DFT results

Ca2MnPt3 (R-3m) by r2SCAN => shear modulus μ 54.4 GPa, Young's modulus 141 GPa, Poisson's ratio ν 0.30, crystallographic density Dx 10.6 g/cm³, inverse volume compressibility 117 GPa, elastic anisotropy (universal index) 0.41
C15H11N3O3 (Cc) by r2SCAN+rVV10 => shear modulus μ 6.5 GPa, Young's modulus 17.1 GPa, Poisson's ratio ν 0.31, crystallographic density Dx 1.52 g/cm³, inverse volume compressibility 12.8 GPa, elastic anisotropy (universal index) 4.9